| formula | symmetry | theory | spin polarisation of the current, negative for the minority spin [%] | lowest plasma frequency of any direction [eV] | highest plasma frequency of any direction [eV] | resistivity times mean free path [10⁻¹⁶ Ω m²] | resistivity times mean free path, along the best axis [10⁻¹⁶ Ω m²] | resistivity times mean free path, along the worst axis [10⁻¹⁶ Ω m²] |
|---|---|---|---|---|---|---|---|---|
| Ca$_2$HfTaO$_6$ | P2$_1$/c, no. 14 | DFT (r2SCAN) | 0.00 | 0.79 | 1.09 | 102.7 | 79.6 | 174.0 |